1. MgCd3Te4 (I-42m), point defect Te_Cd, Wyckoff position 4d (0, 0.5, 0.25): r2SCAN+rVV10 with HSE06 band edges transition level ε(−1/−2) measured from the VBM 1.54 eV, transition level ε(−1/−2) measured down from the CBM 0.47 eV
2. Mg4Sc3Ag(110) (P4/mmm), 4.9-Å-thick slab: DFT (PBEsol) E_surf 1.05 J m⁻²
3. Mn3Ti3Te2O16 (Cm): r2SCAN+U magnetisation μ0M 0.20 T
4. BiSb3Te3S3 (Cm), electrons in the conduction band: r2SCAN with spin–orbit coupling (remark: The undoped crystal's own electrons and holes change the coefficient by 10 μV/K or more up to 10¹⁹ per cm³ at 600 K and up to 10¹⁹ at 900 K, and the second set's often at heavier doping and lower temperature too. Those values hang on the gap, and on giving electrons and holes the same relaxation time. r2SCAN usually makes a gap too narrow. HSE06 gives these bands a gap of 0.27 eV) thermopower S with 1e+18 carriers/cm³ at 900 K -36 μV K⁻¹, thermopower S with 1e+19 carriers/cm³ at 900 K -145 μV K⁻¹, thermopower S with 1e+20 carriers/cm³ at 900 K -149 μV K⁻¹
5. Sn11TeS24 (R-3): HSE06+D3 volume per atom 21.9 Å3/atom
6. Mo2SnS6 (P-3m1): rVV10 lowest optical-branch frequency at the BZ center (negative for an imaginary mode) 26.74 cm-1
7. 2H-NbS2 (P63/mmc), +2% uniaxial strain along [11-20]: HISS mean density of states in a window of roughly ±0.2 eV centred on EF 0.758 states/eV per atom
8. KCd(NO2)3 (R3): DFT (r2SCAN) stiffness matrix element C11 51.5 GPa, stiffness matrix element C12 27.3 GPa, stiffness matrix element C13 28.8 GPa, stiffness matrix element C33 45.3 GPa, stiffness matrix element C44 20.2 GPa, stiffness matrix element C14 7.5 GPa
9. Hf4AlGeN2 (P-6m2): DFT (r2SCAN) avg. Bader vol. (Hf) 13.9 Å3, avg. Bader vol. (Al) 22.0 Å3, avg. Bader vol. (Ge) 21.8 Å3, avg. Bader vol. (N) 11.8 Å3
10. La2RhPt (P21/m): DFT (r2SCAN) formation energy -1.03 eV atom⁻¹
11. YWN3 (P21/m): GW (G₀W₀@r2SCAN) computed band gap 2.51 eV
12. Pt5CdGe (P4/mmm): DFT (r2SCAN) computed fundamental gap including spin–orbit effects 0.00 eV